DFT results

| compound | space group | theory | remark | magnetic moment [μB per formula unit] |
|---|---|---|---|---|
| Ca-Cu-Sn compound Ca₂Cu₂Sn₃ | Cmcm | DFT (r2SCAN) | - | 0.00 |
| Ni8Pd4Te5 | I4/m | DFT (r2SCAN) | - | 0.00 |
| copper gallium aluminum telluride Cu₂GaAlTe₄ | C2 | r2SCAN+rVV10 | - | 0.00 |
| Sc₁₅Zr₂₁B₄C₃₆ | P4/mmm | DFT (r2SCAN) | - | 0.00 |
| double perovskite Ba₂LuRuO₆ | - | vdW-DF-cx | other calculations of this phase find no net moment | 2.90 |
| cesium rubidium cobalt chloride CsRbCoCl₄ | P2₁/m | r2SCAN+U+rVV10 | - | 0.00 |
| wurtzite-derived Zn₂PN₃ | - | DFT (r2SCAN) | - | 0.00 |
| Mn3SiN4 | I-42m | DFT (r2SCAN) | - | 3.00 |
| CuHg₂BS₄ | I4̄ | DFT (r2SCAN) | - | 0.00 |
| Ba8MgIn2 | C2/m | DFT (r2SCAN) | - | 1.03 |
| lutetium tantalum oxide LuTa₃O₉ | P2₁/m | DFT (r2SCAN) | - | 0.00 |
| Sr₂Cu(PO₄)₂ | C2/m | DFT (r2SCAN) | - | 0.00 |
| Sc-Au-Zn compound ScAuZn₄ | I4̄m2 | DFT (r2SCAN) | - | 0.00 |
| manganese copper vanadium oxide Mn₃CuV₄O₁₂ | R3̄ | DFT (r2SCAN) | another spin order may be lower | 18.0 |
| CaSbSe₂I | C2/m | r2SCAN+rVV10 | - | 0.00 |
| triclinic NaCrF₃ | - | r2SCAN+rVV10 | - | 0.00 |
| manganese iron lead arsenide Mn₄Fe₂PbAs | P4̄m2 | DFT (PBEsol) | doubtful; another spin order may be lower | 5.04 |
| Ru-Zn compound Ru₃Zn | P2₁/m | DFT (r2SCAN) | - | 0.00 |
| Fe-Pt-Pd compound FePtPd₂ | P3m1 | DFT (PBEsol) | another spin order may be lower | 3.69 |
| stannite copper manganese tin sulfide | - | DFT (r2SCAN) | - | 0.00 |
| Tl2Ag7Zn16Al7Te32 | Cm | DFT (r2SCAN) | - | 0.00 |
| gamma-manganese dioxide | C2/m | DFT (PBEsol) | not the ground state | 3.0 |
| Co-Cu-Ni compound Co₂Cu₂Ni₃ | Cm | hybrid DFT (HSE06) | doubtful: the cell isn't fully relaxed; another spin order may be lower | 6.65 |
| ternary skutterudite Rh₂Ge₃Se₃ | - | r2SCAN+rVV10 | - | 0.00 |
| lanthanum copper oxide La₂Cu₂O₅ | P4₂/m | DFT (r2SCAN) | - | 0.00 |
| BaCaNiF6 | P-31c | r2SCAN+U | - | 2.00 |
| Ni8RhPt2 | C2/m | DFT (r2SCAN) | - | 8.18 |
| lithium nickel tungsten oxide Li₄NiWO₆ | C2 | DFT (PBE) | - | 2.00 |
| AlB2-type chromium diboride | - | LDA (VWN) | - | 0.39 |
| magnesium indium carbide Mg₂InC | Cmmm | DFT (r2SCAN) | - | 0.00 |
| thallium iron telluride TlFeTe₂ | P2₁/c | r2SCAN+rVV10 | - | 0.00 |
| gallium nickel oxide GaNiO₃ | R3̄ | DFT (PBE) | not the ground state | 0.01 |